1. HfSnSe4 (space group P2/m): HSE06+D3 calculated bandgap 0.00 eV
2. Ca8Sr2Zn (space group C2/m): r2SCAN cohesive energy E_c 1.96 eV per atom, D_calc 2.01 g cm⁻³
3. Cr2LiNaSe4 (space group Imma): r2SCAN ΔE_f -1.08 eV per atom
4. F2Fe2OSe2Sr2 (space group I4/mmm), T = 300 K: r2SCAN phonon frequency below which 50% of the heat is carried 72 cm-1, phonon frequency below which 90% of the heat is carried 211 cm-1
5. ScRh4ZnGa2 (space group P4/mmm): r2SCAN shear modulus G 90.2 GPa, modulus of elasticity in tension 234 GPa, Poisson's ratio 0.30, D_calc 9.78 g cm⁻³, bulk modulus B 194 GPa, universal anisotropic index 0.03
6. Sc6InS3 (space group P21/m): r2SCAN magnetization M 0.00 μ_B/atom
7. BiCScTh (space group P4/nmm): r2SCAN calculated bandgap 0.00 eV
8. ZnS (space group P3m1): r2SCAN hydrostatic pressure coefficient of the energy gap 58.8 meV/GPa, calculated band gap volume deformation potential -4.61 eV, calculated derivative of the smallest direct gap with respect to ln V -4.61 eV, bulk modulus B 78.5 GPa; vs measured: ZnS (phase not stated): pressure slope of the gap = 57 meV/GPa (direct gap E0); ZnS (sphalerite, F-43m): bulk modulus = 75.2 GPa (isotropic polycrystal average)
9. Cu4Mg2Y (space group I4/mmm): r2SCAN ħω_p 5.55 eV, RMS Fermi velocity 6.11 ×10⁵ m/s, interconnect figure of merit ρλ 10.8 ×10⁻¹⁶ Ω m², smallest intraband plasma frequency 5.50 eV, largest intraband plasma frequency 5.57 eV, product of resistivity and electron mean free path along the most favourable axis 10.5 ×10⁻¹⁶ Ω m²
10. P6/mmm MgB2(0001) on Pmc21 InGaN2(100) [wurtzite (11-20)]: r2SCAN+rVV10 (remark: this method failed a lab check: work of separation) work per unit area to separate the interface into two free surfaces 3.02 J/m^2
11. FrN2Nb (space group Fd-3m): PBEsol softest optical mode frequency at q = 0 (negative if unstable) -92.38 cm-1
12. Fm-3m Pb(100) on P63/mmc Mg3BN3(10-12): r2SCAN+rVV10 with HSE06 band edges (remark: this method failed a lab check: a barrier's change between two metals on one substrate) barrier height Φ_Bn 0.78 eV, barrier height Φ_Bp 1.80 eV
13. SnS on WSi2N4: r2SCAN+rVV10 with HSE06 band edges (remark: this method failed a lab check: barrier for holes) valence band step from SnS to WSi2N4 -0.702 eV
14. F8Tl5Y (space group I-4): r2SCAN distance to the convex hull 24 meV/atom, cohesive energy E_c 4.15 eV per atom, D_calc 8.15 g cm⁻³, ΔE_f with SOC -2.543 eV per atom
15. Al2Ni6Y3 (space group Im-3m), tin-for-aluminum substitution, site fraction 1/8: AM05 near-Fermi-level density of states (DOS, window half-width ≈ 0.4 eV) 0.688 states/eV per atom
16. Ag2GeSTe2(010) (space group Cmc2_1), film thickness 3.6 Å: TM calculated minimum direct band gap 1.557 eV